First-principles data

Within PBEsol, with HSE06's band energies, BSe in P-3m1 (carriers: electrons) is found to have a μn from full matrix elements, maximum over axes of 500 cm²/Vs, an electron mobility μe parallel to the basal plane of 500 cm²/Vs, a c-axis electron mobility (tetragonal, trigonal or hexagonal) of 420 cm²/Vs, a product of the electron mobility and the 3/2 power of the relative DOS effective mass of 870 cm²/Vs, an electron momentum relaxation time of 97 fs and an n-type Seebeck coefficient magnitude predicted by that model for 10¹⁸ carriers/cm³ of 470 uV/K.